DFT results

DFT (LDA) gives trigonal AsSCl in P3m1, No. 156 a calculated lowest direct band-gap energy E_dir of 1.431 eV. r2SCAN0 predicts that rhombohedral ordered Hg₀.₅Zn₀.₅S in R3m, No. 160 has a calculated lowest direct band-gap energy E_dir of 2.101 eV.